DFT results

Task: estimate the r2SCAN meta-GGA result for trigonal InAlTeO<sub>6</sub> [P-31c].
Answer: E<sub>f</sub> -1.97 eV atom⁻¹